DFT results

| Compound | Symmetry | Functional | Result |
|---|---|---|---|
| sodium zinc phosphate | I-4, tetragonal | PBEsol, for one domain at 0 K | magnitude of d33 along [001] 0.0 pC/N |
| Na4Al3Si3O12Cl | P6_3, hexagonal | r2SCAN, for one domain at 0 K | magnitude of d33 along [001] 2.0 pC/N |
| potassium metatitanate | Pna2_1, orthorhombic | r2SCAN+rVV10, for one domain at 0 K | magnitude of d33 along [001] 9.5 pC/N |
| ZrOS | P213 | r2SCAN, for one domain at 0 K | magnitude of d33 along [001] 0.0 pC/N |
| Ba2Ta2O7 | Cmcm, orthorhombic | a symmetry test for piezoelectricity | magnitude of d33 along [001] 0.0 pC/N; highest piezoelectric coupling k² for thickness-longitudinal vibration 0.0 %; highest longitudinal piezoelectric charge constant 0.0 pC/N; largest e33 over all crystal orientations 0.00 C/m2; maximum e31,f 0.00 C/m2; highest longitudinal piezoelectric g constant 0 mV m/N |
| rhombohedral lead zirconate | R3c, rhombohedral | PBEsol, for one domain at 0 K | magnitude of d33 along [001] 21.3 pC/N |
| Ba3Ga3Ge2TaO14 | P321, trigonal | r2SCAN, for one domain at 0 K | magnitude of d33 along [001] 0.0 pC/N |
| SrLaAlO4 | I4mm | r2SCAN, for one domain at 0 K | magnitude of d33 along [001] 8.8 pC/N |
| Na4Mg5Se5Cl4 | I4/mmm, tetragonal | a symmetry test for piezoelectricity | magnitude of d33 along [001] 0.0 pC/N; highest piezoelectric coupling k² for thickness-longitudinal vibration 0.0 %; highest longitudinal piezoelectric charge constant 0.0 pC/N; largest e33 over all crystal orientations 0.00 C/m2; maximum e31,f 0.00 C/m2; highest longitudinal piezoelectric g constant 0 mV m/N |
| Na2(NO2)(NO3) | P1 | r2SCAN, for one domain at 0 K | magnitude of d33 along [001] 1.5 pC/N |
| TaNbB2O8 | I-4m2 | r2SCAN, for one domain at 0 K | magnitude of d33 along [001] 0.0 pC/N |
| NaLi2BrCl2 | Cmc2_1, orthorhombic | r2SCAN, for one domain at 0 K | magnitude of d33 along [001] 38.8 pC/N |
| KCaCoH6 | F-43m, cubic | r2SCAN, for one domain at 0 K | magnitude of d33 along [001] 0.0 pC/N |
| lithium metagermanate | Cmc2_1, orthorhombic | r2SCAN, for one domain at 0 K | magnitude of d33 along [001] 11.0 pC/N |
| potassium iodate | R3c, rhombohedral | r2SCAN, for one domain at 0 K | magnitude of d33 along [001] 73.6 pC/N |
| Li2MgBr4 | I-42m | r2SCAN+rVV10, for one domain at 0 K | magnitude of d33 along [001] 0.0 pC/N |